Simulation summary

Mo0.25Rh0.75O2 in P42/mnm, random solid solution / r2SCAN+U / volume: 10.6 Å³/atom
PtSi(0 0 1) in P4/nmm, terminated by Pt over Si / DFT (r2SCAN) / work function: 4.21 eV; vs observed: PtSi (Pnma): work function 5.4 eV (approximate mid-value of reported values)